Within r²SCAN, Ta2MgO6 (space group Pmn2_1, No. 31) is found to have an elastic stiffness constant C11 of 409 GPa, an elastic stiffness constant C12 of 50.4 GPa, an elastic stiffness constant C13 of 54.8 GPa, an elastic stiffness constant C22 of 289 GPa, an elastic stiffness constant C23 of 97.1 GPa and an elastic stiffness constant C33 of 224 GPa. Within r²SCAN, AuPtSb4 (space group P2_1/c, No. 14) is found to have an elastic stiffness constant C44 of 36.4 GPa, an elastic stiffness constant C55 of 35.8 GPa, an elastic stiffness constant C66 of 35.4 GPa, an elastic stiffness constant C15 of -2.3 GPa, an elastic stiffness constant C25 of -1.5 GPa and an elastic stiffness constant C35 of 0.0 GPa. VNa6H8 (space group Fm-3m, No. 225) was studied in r²SCAN, where its elastic stiffness constant C11 equals 51.2 GPa, its elastic stiffness constant C12 equals 15.3 GPa and its elastic stiffness constant C44 equals 21.7 GPa. Within r²SCAN, Nb2O2F3 (space group C2/c, No. 15) is found to have an elastic stiffness constant C44 of 127 GPa, an elastic stiffness constant C55 of 48.2 GPa, an elastic stiffness constant C66 of 38.7 GPa, an elastic stiffness constant C15 of 14.7 GPa, an elastic stiffness constant C25 of -33.2 GPa and an elastic stiffness constant C35 of -31.2 GPa. Within r²SCAN, Cr2Mn3C2 (space group C2/c) is found to have an elastic stiffness constant C44 of 142 GPa, an elastic stiffness constant C55 of 120 GPa, an elastic stiffness constant C66 of 37.5 GPa, an elastic stiffness constant C15 of -8.6 GPa, an elastic stiffness constant C25 of 8.7 GPa and an elastic stiffness constant C35 of -0.1 GPa. Within r2SCAN+rVV10, C20H24F6N6O2Si (space group P-1) is found to have an elastic stiffness constant C11 of 26.1 GPa, an elastic stiffness constant C12 of 6.8 GPa, an elastic stiffness constant C13 of 12.1 GPa, an elastic stiffness constant C22 of 45.1 GPa, an elastic stiffness constant C23 of 14.6 GPa and an elastic stiffness constant C33 of 32.4 GPa. AuCu6Rh (space group P4/mmm, No. 123) was studied in r²SCAN, where its elastic stiffness constant C11 equals 212 GPa, its elastic stiffness constant C12 equals 154 GPa, its elastic stiffness constant C13 equals 155 GPa, its elastic stiffness constant C33 equals 212 GPa, its elastic stiffness constant C44 equals 82.3 GPa and its elastic stiffness constant C66 equals 84.3 GPa. Within r²SCAN, Fe5W (space group P4/mmm, No. 123) is found to have an elastic stiffness constant C11 of 243 GPa, an elastic stiffness constant C12 of 170 GPa, an elastic stiffness constant C13 of 164 GPa, an elastic stiffness constant C33 of 258 GPa, an elastic stiffness constant C44 of 101 GPa and an elastic stiffness constant C66 of 96.4 GPa. Al3Ca3N5 (space group P-1, No. 2) was studied in r²SCAN, where its elastic stiffness constant C44 equals 79.7 GPa, its elastic stiffness constant C55 equals 69.6 GPa, its elastic stiffness constant C66 equals 76.2 GPa, its elastic stiffness constant C14 equals -20.4 GPa, its elastic stiffness constant C15 equals -1.5 GPa and its elastic stiffness constant C16 equals -12.0 GPa. Within r2SCAN+rVV10, C14H15NO3S (space group P2_1, No. 4) is found to have an elastic stiffness constant C46 of -0.4 GPa. Within r²SCAN, Al7Au2Y3 (space group R-3m, No. 166) is found to have an elastic stiffness constant C11 of 177 GPa, an elastic stiffness constant C12 of 45.3 GPa, an elastic stiffness constant C13 of 61.6 GPa, an elastic stiffness constant C33 of 199 GPa, an elastic stiffness constant C44 of 63.6 GPa and an elastic stiffness constant C14 of -4.0 GPa. In7S10 (space group R32, No. 155) was studied in r2SCAN+rVV10 and r2SCAN, where its elastic stiffness constant C11 equals 32.9 GPa, its elastic stiffness constant C12 equals 10.3 GPa, its elastic stiffness constant C13 equals 13.6 GPa, its elastic stiffness constant C33 equals 57.2 GPa, its elastic stiffness constant C44 equals 14.7 GPa and its elastic stiffness constant C14 equals -1.9 GPa. Ga2Yb (space group P6_3/mmc, No. 194) was studied in r²SCAN, where its elastic stiffness constant C11 equals 137 GPa, its elastic stiffness constant C12 equals 44.9 GPa, its elastic stiffness constant C13 equals 37.6 GPa, its elastic stiffness constant C33 equals 85.1 GPa and its elastic stiffness constant C44 equals 70.1 GPa. Within r²SCAN, PdRh2Te4 (space group C2/m) is found to have an elastic stiffness constant C46 of -0.2 GPa. ZnBi2Ba3O9 (space group P-3m1, No. 164) was studied in r²SCAN, where its elastic stiffness constant C11 equals 211 GPa, its elastic stiffness constant C12 equals 79.7 GPa, its elastic stiffness constant C13 equals 69.8 GPa, its elastic stiffness constant C33 equals 223 GPa, its elastic stiffness constant C44 equals 55.8 GPa and its elastic stiffness constant C14 equals 12.3 GPa. Within r²SCAN, AgSc2 (space group Pnma, No. 62) is found to have an elastic stiffness constant C11 of 93.3 GPa, an elastic stiffness constant C12 of 50.7 GPa, an elastic stiffness constant C13 of 60.1 GPa, an elastic stiffness constant C22 of 125 GPa, an elastic stiffness constant C23 of 58.2 GPa and an elastic stiffness constant C33 of 127 GPa. Within r²SCAN, ZnH4C4O4 (space group C2, No. 5) is found to have an elastic stiffness constant C11 of 59.2 GPa, an elastic stiffness constant C12 of 23.8 GPa, an elastic stiffness constant C13 of 27.5 GPa, an elastic stiffness constant C22 of 19.7 GPa, an elastic stiffness constant C23 of 12.6 GPa and an elastic stiffness constant C33 of 44.5 GPa. TaV2Te6 (space group C2/m) was studied in r2SCAN+rVV10, where its elastic stiffness constant C11 equals 46.6 GPa, its elastic stiffness constant C12 equals 26.0 GPa, its elastic stiffness constant C13 equals 19.1 GPa, its elastic stiffness constant C22 equals 87.8 GPa, its elastic stiffness constant C23 equals 15.0 GPa and its elastic stiffness constant C33 equals 76.4 GPa. Within r2SCAN+rVV10, Al2Te3 (space group Cc, No. 9) is found to have an elastic stiffness constant C44 of 17.8 GPa, an elastic stiffness constant C55 of 17.2 GPa, an elastic stiffness constant C66 of 21.9 GPa, an elastic stiffness constant C15 of 7.0 GPa, an elastic stiffness constant C25 of -6.9 GPa and an elastic stiffness constant C35 of -1.6 GPa. Ru2BaGe2B (space group P4/mmm, No. 123) was studied in r²SCAN, where its elastic stiffness constant C11 equals 298 GPa, its elastic stiffness constant C12 equals 74.5 GPa, its elastic stiffness constant C13 equals 44.8 GPa, its elastic stiffness constant C33 equals 89.6 GPa, its elastic stiffness constant C44 equals 53.8 GPa and its elastic stiffness constant C66 equals 94.2 GPa. Within r2SCAN+rVV10, SnTiS3 (space group Pnma, No. 62) is found to have an elastic stiffness constant C44 of 18.7 GPa, an elastic stiffness constant C55 of 25.6 GPa and an elastic stiffness constant C66 of 30.4 GPa. Within r2SCAN+rVV10, RuTa2Te4 (space group P-1, No. 2) is found to have an elastic stiffness constant C45 of 3.7 GPa, an elastic stiffness constant C46 of 2.0 GPa and an elastic stiffness constant C56 of 0.1 GPa. TiSc2O5 (space group Cmc2_1, No. 36) was studied in r²SCAN, where its elastic stiffness constant C44 equals 87.7 GPa, its elastic stiffness constant C55 equals 85.7 GPa and its elastic stiffness constant C66 equals 35.8 GPa. ZnIr3Y2Ge4 (space group P-4m2, No. 115) was studied in r²SCAN, where its elastic stiffness constant C11 equals 193 GPa, its elastic stiffness constant C12 equals 106 GPa, its elastic stiffness constant C13 equals 133 GPa, its elastic stiffness constant C33 equals 224 GPa, its elastic stiffness constant C44 equals 35.4 GPa and its elastic stiffness constant C66 equals 17.7 GPa. Within r2SCAN+rVV10, C12H8Cl2MnN4 (space group P21/c) is found to have an elastic stiffness constant C46 of -0.4 GPa. GeTeSe (space group P2_1/m, No. 11) was studied in r2SCAN+rVV10, where its elastic stiffness constant C46 equals 17.3 GPa. Within r2SCAN+rVV10, C8H20N14Ni (space group P-1) is found to have an elastic stiffness constant C24 of -3.6 GPa, an elastic stiffness constant C25 of -4.3 GPa, an elastic stiffness constant C26 of -11.2 GPa, an elastic stiffness constant C34 of -5.8 GPa, an elastic stiffness constant C35 of -5.6 GPa and an elastic stiffness constant C36 of 0.3 GPa. Within r2SCAN+rVV10, C18H42N4O4 (space group P-1, No. 2) is found to have an elastic stiffness constant C45 of -5.0 GPa, an elastic stiffness constant C46 of 7.8 GPa and an elastic stiffness constant C56 of -5.3 GPa. C7H12O2 (space group P2_1, No. 4) was studied in r2SCAN+rVV10, where its elastic stiffness constant C44 equals 4.8 GPa, its elastic stiffness constant C55 equals 7.1 GPa, its elastic stiffness constant C66 equals 4.2 GPa, its elastic stiffness constant C15 equals 1.2 GPa, its elastic stiffness constant C25 equals -1.7 GPa and its elastic stiffness constant C35 equals 0.4 GPa. Within r2SCAN+rVV10, Sr4As2Se (space group Fd-3m, No. 227) is found to have an elastic stiffness constant C11 of 39.4 GPa, an elastic stiffness constant C12 of 29.2 GPa and an elastic stiffness constant C44 of 12.6 GPa. Be2TeSe (space group P-4m2, No. 115) was studied in r²SCAN, where its elastic stiffness constant C11 equals 140 GPa, its elastic stiffness constant C12 equals 19.5 GPa, its elastic stiffness constant C13 equals 44.0 GPa, its elastic stiffness constant C33 equals 115 GPa, its elastic stiffness constant C44 equals 59.4 GPa and its elastic stiffness constant C66 equals 35.8 GPa. Au2SrO4 (space group I4_1/a, No. 88) was studied in r²SCAN, where its elastic stiffness constant C16 equals -18.4 GPa.